DFT results

DFT (r2SCAN) run on Y₄AuCSb (Cmcm, orthorhombic) finished: energy above the convex hull = 40 meV per atom, cohesive energy per atom = 5.12 eV atom⁻¹, density of states at the Fermi level = 0.30 per eV per atom, unenhanced Sommerfeld coefficient γ = 4.90 mJ/(mol K²), volumetric mass density = 6.55 g/cc, formation enthalpy with spin-orbit coupling = -0.841 eV atom⁻¹
DFT (r2SCAN) run on CrCo2Zn (P4/mmm) finished: energy above the convex hull = 163 meV per atom, cohesive energy per atom = 3.48 eV atom⁻¹, density of states at the Fermi level = 0.55 per eV per atom, unenhanced Sommerfeld coefficient γ = 5.16 mJ/(mol K²), volumetric mass density = 8.32 g/cc
DFT (r2SCAN) run on SrMg3Au2 (P6/mmm) finished: energy above the convex hull = 17 meV per atom, cohesive energy per atom = 2.87 eV atom⁻¹, density of states at the Fermi level = 0.44 per eV per atom, unenhanced Sommerfeld coefficient γ = 6.18 mJ/(mol K²), volumetric mass density = 6.63 g/cc, formation enthalpy with spin-orbit coupling = -0.582 eV atom⁻¹
DFT (r2SCAN) run on NdNiIn₄ (Cmcm, orthorhombic) finished: energy above the convex hull = 3 meV per atom, density of states at the Fermi level = 0.36 per eV per atom, unenhanced Sommerfeld coefficient γ = 5.10 mJ/(mol K²), volumetric mass density = 8.18 g/cc
DFT (r2SCAN) run on V4InAl (P4/mmm) finished: energy above the convex hull = 86 meV per atom, cohesive energy per atom = 4.24 eV atom⁻¹, density of states at the Fermi level = 1.10 per eV per atom, unenhanced Sommerfeld coefficient γ = 15.48 mJ/(mol K²), volumetric mass density = 6.27 g/cc
DFT (r2SCAN) run on Pd₉Ge₂Bi (P4/mmm, tetragonal) finished: energy above the convex hull = 70 meV per atom, cohesive energy per atom = 4.21 eV atom⁻¹, density of states at the Fermi level = 0.25 per eV per atom, unenhanced Sommerfeld coefficient γ = 7.1 mJ/(mol K²), volumetric mass density = 11.63 g/cc, formation enthalpy with spin-orbit coupling = -0.282 eV atom⁻¹
DFT (r2SCAN) run on Sc4Fe7Ge6 (Im-3m) finished: energy above the convex hull = 110 meV per atom, cohesive energy per atom = 4.59 eV atom⁻¹, density of states at the Fermi level = 0.60 per eV per atom, unenhanced Sommerfeld coefficient γ = 24.1 mJ/(mol K²), volumetric mass density = 6.65 g/cc
DFT (r2SCAN) run on Sc2Ni3Pt3 (Pmmm) finished: energy above the convex hull = 2 meV per atom, cohesive energy per atom = 5.69 eV atom⁻¹, density of states at the Fermi level = 0.53 per eV per atom, unenhanced Sommerfeld coefficient γ = 9.92 mJ/(mol K²), volumetric mass density = 12.45 g/cc, formation enthalpy with spin-orbit coupling = -0.793 eV atom⁻¹